Calculated properties

According to HSE06, rhombohedral KNCO [R3m] has a unit cell volume (hexagonal axes, 12 atoms) of 244.8 Å³.
At the PET-OMat-S (machine-learned potential) level, rhombohedral Ti5GaInSb7 [R3m] shows a unit cell volume (hexagonal axes) of 1085 Å³ and a number of formula units Z of 3.
At the rev-vdW-DF2 level, Sc3InN4 [C2/m] shows a unit cell volume (16 atoms) of 188.5 Å³.
At the rev-vdW-DF2 level, orthorhombic ScTlO2 [Pmmn] shows a unit cell volume (8 atoms) of 133.0 Å³.
At the PET-OMAD-S (machine-learned potential) level, FeSi-type OsSi [P213] shows a unit cell volume (8 atoms) of 106.7 Å³.
According to r²SCAN+rVV10, trigonal RuTlLiBr6 [P312] has a unit cell volume of 265.4 Å³, a number of atoms in the cell of 9 and a volume per atom of 29.49 Å³.
At the rSCAN level, fcc Ti shows a unit cell volume (4 atoms) of 69.02 Å³.
According to PET-MAD-S 1.6 (machine-learned potential), tetragonal Cu3GaOs4La2C2 [I4mm] has a unit cell volume of 374.2 Å³ and a number of formula units Z of 2.
At the PET-MAD-S 1.6 (machine-learned potential) level, Hf4Ru5Zn [P4/mmm] shows a unit cell volume (Z = 1) of 162.3 Å³.
According to AM05, BN [P-6m2] has a unit cell volume (2 atoms) of 11.54 Å³ and a volume per atom of 5.770 Å³.
According to r2SCAN, rhombohedral SnP3 [R-3m] has a unit cell volume (hexagonal axes) of 510.6 Å³ and a number of formula units Z of 6.
At the BEEF-vdW level, BS [P63/mmc] shows a unit cell volume of 43.53 Å³, a number of formula units Z of 2 and a volume per atom of 10.88 Å³.